## RhSr4Sb in C2/c, monoclinic
r2SCAN results
magnetic polarization J: 0.010 T
spin polarization at the Fermi level: -8 %

## Sn4MgSe5 in R-3m, rhombohedral, (0001) in-plane biaxial strain of +1%
r2SCAN results
lowest zone-center optical phonon frequency (negative if imaginary): -29.75 cm⁻¹

## NiCu5Ge2 in Pbam
r2SCAN results
density of states at the Fermi level: 0.37 per eV per atom

## ML arsenene on a WSi2(110) electrode
r2SCAN+rVV10 results
work of separation without relaxation: 1.480 J m⁻²
interlayer spacing at the contact: 2.491 angstrom
contact work function: 4.299 eV